Calculated properties

Compound & Symmetry & Method & Result \\
\hline
barium manganese bismuth antimonide (Ba2Mn2BiSb3) & Imm2, #44 & r2SCAN+rVV10 & cell volume V 497.3 Å³; number of atoms in the cell 16 \\
BeInAlS4 & I-4 & HSE06 & cell volume V (14 atoms) 292.7 Å³ \\
LaPbAlTiO6 & P4/nmm, #129 & r2SCAN & cell volume V 231.4 Å³; number of atoms in the cell 20 \\
ThNi3 & Cmcm & r2SCAN+rVV10 & cell volume V 248.6 Å³; number of atoms in the cell 16 \\
Rb2AgNbS4 & Fddd & r2SCAN+rVV10 & cell volume V (64 atoms) 1850 Å³ \\
zinc hafnium oxide (Zn6HfO8) & Fm-3m, #225 & HISS & cell volume V (60 atoms) 636.7 Å³; volume per atom 10.61 Å³ \\
SrMgHfTiO6 & Pmmm, #47 & MACE-MPA-0 (machine-learned potential) & cell volume V 127.8 Å³; number of formula units Z 1 \\
wurtzite aluminum phosphide & - & GFN1-xTB (tight binding) & cell volume V (4 atoms) 86.02 Å³; volume per atom 21.51 Å³ \\